Calculated properties

crystal & space group & functional & magnetic moment [μB per formula unit] \\
\hline
L12 Ni$_3$Pt & - & hybrid DFT (HSE06) & 2.84 \\
Mg2MnPd5 & Pbam & DFT (r2SCAN) & 0.00 \\